DFT results

Crystal; Space group; Functional; Result
RbKZn2BiAs; P3m1; r2SCAN+rVV10; "zz component of the Rb electric-field-gradient tensor in its principal axis system -3.22 ×10²¹ V/m²; EFG asymmetry (Rb) 0.00; modulus of the rubidium nuclear quadrupole coupling e²Qq/h 10.4 MHz; highest nuclear quadrupole resonance frequency of rubidium 5.20 MHz; zz component of the K electric-field-gradient tensor in its principal axis system -0.72 ×10²¹ V/m²; EFG asymmetry (K) 0.00"
Y4IrSe2S; Imma; r2SCAN meta-GGA; "zz component of the S electric-field-gradient tensor in its principal axis system 1.38 ×10²¹ V/m²; EFG asymmetry (S) 0.83; modulus of the sulfur nuclear quadrupole coupling e²Qq/h 2.31 MHz; highest nuclear quadrupole resonance frequency of sulfur 1.28 MHz"
La2NiGe; P21/m; r2SCAN meta-GGA; "zz component of the Ni electric-field-gradient tensor in its principal axis system 8.41 ×10²¹ V/m²; EFG asymmetry (Ni) 0.80; modulus of the nickel nuclear quadrupole coupling e²Qq/h 33.0 MHz; highest nuclear quadrupole resonance frequency of nickel 18.1 MHz; zz component of the Ge electric-field-gradient tensor in its principal axis system -1.61 ×10²¹ V/m²; EFG asymmetry (Ge) 0.92"
CsTlSiSe3; P-1; r2SCAN+rVV10; "zz component of the Si electric-field-gradient tensor in its principal axis system 2.29 ×10²¹ V/m²; EFG asymmetry (Si) 0.97"
CsYHgSe3; Cmcm; r2SCAN+rVV10; "zz component of the Cs electric-field-gradient tensor in its principal axis system 5.68 ×10²¹ V/m²; EFG asymmetry (Cs) 0.05; modulus of the cesium nuclear quadrupole coupling e²Qq/h 0.471 MHz; highest nuclear quadrupole resonance frequency of cesium 0.101 MHz; zz component of the Y electric-field-gradient tensor in its principal axis system 3.83 ×10²¹ V/m²; EFG asymmetry (Y) 0.13"
Ca3Au3In; Pnma; r2SCAN meta-GGA; "zz component of the In electric-field-gradient tensor in its principal axis system -4.21 ×10²¹ V/m²; EFG asymmetry (In) 0.74; modulus of the indium nuclear quadrupole coupling e²Qq/h 78.5 MHz; highest nuclear quadrupole resonance frequency of indium 12.5 MHz"
Ca2Pt4AgSb3; P-4m2; r2SCAN meta-GGA; "zz component of the Ca electric-field-gradient tensor in its principal axis system 0.36 ×10²¹ V/m²; EFG asymmetry (Ca) 0.27; modulus of the calcium nuclear quadrupole coupling e²Qq/h 0.352 MHz; highest nuclear quadrupole resonance frequency of calcium 0.075 MHz; zz component of the Ag electric-field-gradient tensor in its principal axis system 3.55 ×10²¹ V/m²; EFG asymmetry (Ag) 0.00"
Ti8InBi2; C2/m; r2SCAN meta-GGA; "zz component of the In electric-field-gradient tensor in its principal axis system 9.22 ×10²¹ V/m²; EFG asymmetry (In) 0.08; modulus of the indium nuclear quadrupole coupling e²Qq/h 172 MHz; highest nuclear quadrupole resonance frequency of indium 28.7 MHz; zz component of the Bi electric-field-gradient tensor in its principal axis system 10.2 ×10²¹ V/m²; EFG asymmetry (Bi) 0.79"
tribasic copper chloride; C2/m; r2SCAN+U; "zz component of the Cl electric-field-gradient tensor in its principal axis system 2.60 ×10²¹ V/m²; EFG asymmetry (Cl) 0.36; modulus of the chlorine nuclear quadrupole coupling e²Qq/h 5.14 MHz; highest nuclear quadrupole resonance frequency of chlorine 2.63 MHz"
Rb2BaPu3O12; P-1; r2SCAN+U; "zz component of the Rb electric-field-gradient tensor in its principal axis system 1.65 ×10²¹ V/m²; EFG asymmetry (Rb) 0.28; modulus of the rubidium nuclear quadrupole coupling e²Qq/h 5.31 MHz; highest nuclear quadrupole resonance frequency of rubidium 2.69 MHz; zz component of the Ba electric-field-gradient tensor in its principal axis system -4.07 ×10²¹ V/m²; EFG asymmetry (Ba) 0.90"
YRh2Au; P4/mmm; r2SCAN meta-GGA; "zz component of the Y electric-field-gradient tensor in its principal axis system 0.53 ×10²¹ V/m²; EFG asymmetry (Y) 0.00; zz component of the Rh electric-field-gradient tensor in its principal axis system -5.05 ×10²¹ V/m²; EFG asymmetry (Rh) 0.18"
TaV2Se4S2; P3m1; r2SCAN+rVV10; "zz component of the Ta electric-field-gradient tensor in its principal axis system -16.1 ×10²¹ V/m²; EFG asymmetry (Ta) 0.00; modulus of the tantalum nuclear quadrupole coupling e²Qq/h 1231 MHz; highest nuclear quadrupole resonance frequency of tantalum 264 MHz"